DFT results

At the r2SCAN, harmonic level, pyrochlore lanthanum zirconate (La2Zr2O7) shows an ω_upper/ω_lower of the lowest phonon gap (r2SCAN, 1 if none) of 1.17, a zero-point energy (ZPE) calculated with r2SCAN of 57.6 meV/atom and a lattice vibrational entropy (r2SCAN, T = 298 K) of 246 J/(mol K).

According to r2SCAN, harmonic, Ni5Zn2Sn (I4/mmm) has an ω_upper/ω_lower of the lowest phonon gap (r2SCAN, 1 if none) of 1, a zero-point energy (ZPE) calculated with r2SCAN of 32.7 meV/atom and a lattice vibrational entropy (r2SCAN, T = 298 K) of 250.4 J/(mol K).

At the r2SCAN+rVV10, harmonic level, KGaPH (P3m1, no. 156) shows an ω_upper/ω_lower of the lowest phonon gap (r2SCAN, 1 if none) of 1.26, a zero-point energy (ZPE) calculated with r2SCAN of 75.2 meV/atom and a lattice vibrational entropy (r2SCAN, T = 298 K) of 102.0 J/(mol K).

At the r2SCAN, harmonic level, Tb11CdAuGe11O42 (P-3m1, no. 164) (element: Ge) shows an ω_upper/ω_lower of the lowest phonon gap (r2SCAN, 1 if none) of 1, a zero-point energy (ZPE) calculated with r2SCAN of 69.6 meV/atom, a lattice vibrational entropy (r2SCAN, T = 298 K) of 1214 J/(mol K), an average vibrational frequency of Ge (r2SCAN) of 273 cm-1, an average force constant of the Ge atoms from the r2SCAN meta-GGA of 377 N/m and a one-dimensional root-mean-square displacement of germanium at 0 K from r2SCAN of 0.0321 angstrom.

At the r2SCAN, harmonic level, SrAu3Ga4 (P4/mmm, no. 123) shows an ω_upper/ω_lower of the lowest phonon gap (r2SCAN, 1 if none) of 1, a zero-point energy (ZPE) calculated with r2SCAN of 20.2 meV/atom and a lattice vibrational entropy (r2SCAN, T = 298 K) of 356.8 J/(mol K).

According to r2SCAN, harmonic, Y2Si (Cmcm, no. 63) has an ω_upper/ω_lower of the lowest phonon gap (r2SCAN, 1 if none) of 1.19, a zero-point energy (ZPE) calculated with r2SCAN of 29.8 meV/atom and a lattice vibrational entropy (r2SCAN, T = 298 K) of 105.3 J/(mol K).

At the r2SCAN, harmonic level, EuIr4In2Ge4 (I-42m, no. 121) shows an ω_upper/ω_lower of the lowest phonon gap (r2SCAN, 1 if none) of 1.06, a zero-point energy (ZPE) calculated with r2SCAN of 27.6 meV/atom and a lattice vibrational entropy (r2SCAN, T = 298 K) of 405 J/(mol K).

According to r2SCAN+rVV10, harmonic, Sr2TaO4 (I4/mmm, no. 139) has an ω_upper/ω_lower of the lowest phonon gap (r2SCAN, 1 if none) of 1.15, a zero-point energy (ZPE) calculated with r2SCAN of 51.2 meV/atom and a lattice vibrational entropy (r2SCAN, T = 298 K) of 182.7 J/(mol K).

At the r2SCAN, harmonic level, Na3LiMo6Se8 (P-1, no. 2) shows an ω_upper/ω_lower of the lowest phonon gap (r2SCAN, 1 if none) of 1.24, a zero-point energy (ZPE) calculated with r2SCAN of 34.8 meV/atom and a lattice vibrational entropy (r2SCAN, T = 298 K) of 562 J/(mol K).

Measurements on CaAl2O4 (P21/c) find a standard entropy of 114 J/(mol K) (298 K). At the r2SCAN, harmonic level, calcium ferrite-type CaAl2O4 (Pnma, no. 62) shows an ω_upper/ω_lower of the lowest phonon gap (r2SCAN, 1 if none) of 1, a zero-point energy (ZPE) calculated with r2SCAN of 82.0 meV/atom and a lattice vibrational entropy (r2SCAN, T = 298 K) of 86.8 J/(mol K).

According to r2SCAN, harmonic, Ra2Pd2Au (Cmce, no. 64) has an ω_upper/ω_lower of the lowest phonon gap (r2SCAN, 1 if none) of 1, a zero-point energy (ZPE) calculated with r2SCAN of 13.6 meV/atom and a lattice vibrational entropy (r2SCAN, T = 298 K) of 268.0 J/(mol K).

At the r2SCAN+rVV10, harmonic level, Rb2AgI (P4/mmm) (element: Ag) shows an ω_upper/ω_lower of the lowest phonon gap (r2SCAN, 1 if none) of 1, a zero-point energy (ZPE) calculated with r2SCAN of 10.4 meV/atom, a lattice vibrational entropy (r2SCAN, T = 298 K) of 240.4 J/(mol K), an average vibrational frequency of Ag (r2SCAN) of 43 cm-1, an average force constant of the Ag atoms from the r2SCAN meta-GGA of 13 N/m and a one-dimensional root-mean-square displacement of silver at 0 K from r2SCAN of 0.0657 angstrom.

At the r2SCAN, harmonic level, 211 MAX phase vanadium aluminum carbide (V2AlC) (element: Al) shows an ω_upper/ω_lower of the lowest phonon gap (r2SCAN, 1 if none) of 1.61, a zero-point energy (ZPE) calculated with r2SCAN of 70.0 meV/atom, a lattice vibrational entropy (r2SCAN, T = 298 K) of 66.4 J/(mol K), an average vibrational frequency of Al (r2SCAN) of 276 cm-1, an average force constant of the Al atoms from the r2SCAN meta-GGA of 129 N/m and a one-dimensional root-mean-square displacement of aluminum at 0 K from r2SCAN of 0.0494 angstrom.

At the r2SCAN, harmonic level, Pb15NiS32 (I4, no. 79) shows an ω_upper/ω_lower of the lowest phonon gap (r2SCAN, 1 if none) of 1.16, a zero-point energy (ZPE) calculated with r2SCAN of 30.1 meV/atom and a lattice vibrational entropy (r2SCAN, T = 298 K) of 1915 J/(mol K).

According to r2SCAN, harmonic, Hf2V3Re (P6_3/mmc, no. 194) has an ω_upper/ω_lower of the lowest phonon gap (r2SCAN, 1 if none) of 1, a zero-point energy (ZPE) calculated with r2SCAN of 32.3 meV/atom and a lattice vibrational entropy (r2SCAN, T = 298 K) of 192.6 J/(mol K).

According to r2SCAN, harmonic, Ca2TaNbO4F2 (Pma2, no. 28) has an ω_upper/ω_lower of the lowest phonon gap (r2SCAN, 1 if none) of 1, a zero-point energy (ZPE) calculated with r2SCAN of 63.2 meV/atom and a lattice vibrational entropy (r2SCAN, T = 298 K) of 183 J/(mol K).

According to r2SCAN+rVV10, harmonic, Rb5O (P4/mbm, no. 127) has an ω_upper/ω_lower of the lowest phonon gap (r2SCAN, 1 if none) of 1.49, a zero-point energy (ZPE) calculated with r2SCAN of 14.4 meV/atom and a lattice vibrational entropy (r2SCAN, T = 298 K) of 346.2 J/(mol K).

According to r2SCAN, harmonic, TiGeO4 (Cmmm, no. 65) (element: Ti) has an ω_upper/ω_lower of the lowest phonon gap (r2SCAN, 1 if none) of 1, a zero-point energy (ZPE) calculated with r2SCAN of 77.6 meV/atom, a lattice vibrational entropy (r2SCAN, T = 298 K) of 88.8 J/(mol K), an average vibrational frequency of Ti (r2SCAN) of 305 cm-1, an average force constant of the Ti atoms from the r2SCAN meta-GGA of 338 N/m and a one-dimensional root-mean-square displacement of titanium at 0 K from r2SCAN of 0.0394 angstrom.

According to r2SCAN, harmonic, Y10TiB16O3 (P-3m1, no. 164) has an ω_upper/ω_lower of the lowest phonon gap (r2SCAN, 1 if none) of 1.13, a zero-point energy (ZPE) calculated with r2SCAN of 72.1 meV/atom and a lattice vibrational entropy (r2SCAN, T = 298 K) of 489 J/(mol K).

According to r2SCAN+rVV10, harmonic, SrBi3 (Pm-3m) has an ω_upper/ω_lower of the lowest phonon gap (r2SCAN, 1 if none) of 1.13, a zero-point energy (ZPE) calculated with r2SCAN of 11.8 meV/atom and a lattice vibrational entropy (r2SCAN, T = 298 K) of 230.4 J/(mol K).

At the r2SCAN+rVV10, harmonic level, Ba2CaBi2 (Pnma, no. 62) shows an ω_upper/ω_lower of the lowest phonon gap (r2SCAN, 1 if none) of 1.22, a zero-point energy (ZPE) calculated with r2SCAN of 16.0 meV/atom and a lattice vibrational entropy (r2SCAN, T = 298 K) of 255.0 J/(mol K).

At the r2SCAN, harmonic level, Ti2ReIr (Fm-3m, no. 225) shows an ω_upper/ω_lower of the lowest phonon gap (r2SCAN, 1 if none) of 1.06, a zero-point energy (ZPE) calculated with r2SCAN of 38.8 meV/atom and a lattice vibrational entropy (r2SCAN, T = 298 K) of 111.2 J/(mol K).

According to r2SCAN, harmonic, ScCo2B2 (I4/mmm) has an ω_upper/ω_lower of the lowest phonon gap (r2SCAN, 1 if none) of 1.06, a zero-point energy (ZPE) calculated with r2SCAN of 66.2 meV/atom and a lattice vibrational entropy (r2SCAN, T = 298 K) of 86.5 J/(mol K).

Experimentally, MgTe (hexagonal, P63mc) has a standard entropy of 74.5 J/(mol K) (298 K). At the r2SCAN+rVV10, harmonic level, MgTe (Fm-3m) (element: Te) shows an ω_upper/ω_lower of the lowest phonon gap (r2SCAN, 1 if none) of 1.2, a zero-point energy (ZPE) calculated with r2SCAN of 24.6 meV/atom, a lattice vibrational entropy (r2SCAN, T = 298 K) of 78.6 J/(mol K), an average vibrational frequency of Te (r2SCAN) of 90 cm-1, an average force constant of the Te atoms from the r2SCAN meta-GGA of 71 N/m and a one-dimensional root-mean-square displacement of tellurium at 0 K from r2SCAN of 0.0408 angstrom.